r2SCAN+U gives PbFe3O(PO4)3 (space group P21/m) a magnetization of 0.23 T. DFT (r2SCAN) predicts that VFeCoRu (space group Pmmm) has a magnetization of 1.29 T and an electron spin polarisation at εF of 32 %. r2SCAN+rVV10 predicts that Li2CePaTe4 (space group P2/m) has a magnetization of 0.001 T and an electron spin polarisation at εF of 1 %. DFT (r2SCAN) predicts that CaLa3Ir (space group C2) has a magnetization of 0.022 T and an electron spin polarisation at εF of 2 %. DFT (r2SCAN) predicts that MgCrPaO6 (space group C2) has a magnetization of 0.11 T. DFT (r2SCAN) predicts that Y2ScAgC (space group P4/mmm) has a magnetization of 0.078 T and an electron spin polarisation at εF of -30 %. r2SCAN+rVV10 gives La3GeBi (space group Cmcm) a magnetization of 0.072 T and an electron spin polarisation at εF of -1 %. DFT (r2SCAN) gives La3Ni (space group Pnma) a magnetization of 0.036 T and an electron spin polarisation at εF of 12 %.